Calculated properties

Crystal  Symmetry  Case  Method  Remark  Result
wurtzite GaN  -  C-Sc pair (CN–ScGa)  r2SCAN  -  transition level above valence band (+3/0) -0.38 eV; transition level above valence band (0/-1) 0.96 eV
CuSi$_2$  Fm$\bar{3}$m  -  r2SCAN  -  density of states within about 0.2 eV of the Fermi level 0.325 states/eV per atom; mean Fermi velocity 11.67 10⁵ m/s
Ca3Au2AgIn3  P-62m  -  PET-OMAD-S (machine-learned potential)  without LO-TO splitting  highest zone-center phonon 184 cm⁻¹
MnV2O6  C2/c  -  HSE06  -  sizes of the largest moments within atomic spheres (Mn) 4.14 μB; sizes of the largest moments within atomic spheres (V) 0.11 μB